Ag2AuAsTe4 (space group P2/m) by r2SCAN+rVV10 → reflectance (λ = 450 nm) 69 %, reflectance (λ = 550 nm) 69 %, reflectance (λ = 633 nm) 68 %, reflectance (λ = 650 nm) 67 %